{"formula": "orthorhombic AuAlSeTe", "sg": "I212121", "xc": "r²SCAN+D4", "calculated energy gap [eV]": 0.71}
{"formula": "tetragonal MgNi9Ge2", "sg": "P4/mmm", "xc": "r²SCAN + SOC", "μ₀M_spin [T]": 0.19}
{"formula": "monoclinic SOF2", "sg": "P21", "xc": "HSE06+D3", "V/N [A^3/atom]": 16.9}
{"formula": "rhombohedral Ag12Au4Te7Se", "sg": "R32", "xc": "r²SCAN", "crystal density [g/cm³]": 8.98, "energy relative to competing phases [meV atom⁻¹]": 1, "cohesive energy E_c [eV per atom]": 2.87}
{"formula": "tetragonal Rb2I3BrF2", "sg": "I4mm", "xc": "r²SCAN", "crystal density [g/cm³]": 4.029, "average distance from each atom to its closest neighbor [Å]": 2.586, "unit-cell parameter a [Å]": 5.912, "c-axis lattice parameter [Å]": 15.79, "mean distance between the rubidium site and the 4 closest atoms [Å]": 2.976}
{"formula": "monoclinic K2NbI4Br2", "sg": "C2/m", "xc": "r²SCAN+rVV10", "nearest-neighbour bond length d(Nb–Br) [Å]": 2.54, "nearest-neighbour bond length d(Nb–I) [Å]": 2.81, "nearest-neighbour bond length d(K–Br) [Å]": 3.48}
{"formula": "Sr2Zn2O2SeS", "sg": "P3m1", "case": "Li on Sr's site, site 1b at 1/3 2/3 0.49, in the growth that favours it most", "xc": "r²SCAN with HSE06 band edges", "remark": "further charges may be stable", "E_f(q = 0, E_F = E_VBM) [eV]": 2.29, "E_f(q = -1, E_F = E_VBM) [eV]": 2.57}
{"formula": "O_i at the C54-TiSi2(111)/Si(001) interface", "case": "impurity sheet density 1.12×10¹⁴ cm⁻²", "xc": "r²SCAN", "remark": "an idealized interface; this method failed its lab check", "energy change on moving from the main interface site to an interstitial site in the bulk of silicon [eV]": 0.83, "relative energy of the interface interstitial (main interface site as zero) [eV]": 0.00, "energy of the impurity on an interstitial site within the C54-phase TiSi2 interior, measured from the main interface site [eV]": 2.47}